Computed values

R-phase nitinol (TiNi) in P-3, #147 was studied in r2SCAN meta-GGA, where its E_hull equals 34 meV per atom, its Fermi-level density of states equals 0.70 per eV per atom, its unenhanced Sommerfeld coefficient γ equals 3.28 mJ/(mol K²) and its mass per unit volume equals 6.64 g cm⁻³. As measured, TiNi (high-temperature phase, Pm-3m) has a density of 6.45 g/cm³ (Nitinol, near-equiatomic).